{"compound": "K2S3O10", "space_group": "P-1, No. 2", "method": "r2SCAN+rVV10", "magnetic moment per formula unit [μB]": 0.00}
{"compound": "K4Fe2O5", "space_group": "P21/c", "method": "r2SCAN+U", "magnetic moment per formula unit [μB]": 0.00}
{"compound": "Cu24As7S32At", "space_group": "P-42m, No. 111", "method": "r2SCANh", "magnetic moment per formula unit [μB]": 0.00}
{"compound": "LiMgSn4", "space_group": "P4/mmm, No. 123", "method": "DFT-PBE", "magnetic moment per formula unit [μB]": 0.00}
{"compound": "LaCrSe3", "space_group": "Pnma, No. 62", "method": "r2SCAN+rVV10", "magnetic moment per formula unit [μB]": 0.00}
{"compound": "allabogdanite (Fe2P)", "space_group": "Pnma, No. 62", "method": "DFT-r2SCAN", "magnetic moment per formula unit [μB]": 3.1}
{"compound": "YNi4Sn", "space_group": "Cmmm", "method": "DFT-r2SCAN", "magnetic moment per formula unit [μB]": 0.00}
{"compound": "Zn2NF", "space_group": "P212121, No. 19", "method": "r2SCAN+rVV10", "magnetic moment per formula unit [μB]": 0.00}
{"compound": "MnAu6Zn", "space_group": "C2/m, No. 12", "method": "DFT-r2SCAN", "magnetic moment per formula unit [μB]": 0.00}
{"compound": "YNb3O9", "space_group": "P21, No. 4", "method": "DFT-r2SCAN", "magnetic moment per formula unit [μB]": 0.00}
{"compound": "URu3Si2", "space_group": "P6/mmm, No. 191", "method": "DFT-PBE", "magnetic moment per formula unit [μB]": 1.46}
{"compound": "Pt2Pd2Ni5", "space_group": "C2/m", "method": "DFT-PBEsol", "magnetic moment per formula unit [μB]": 4.91}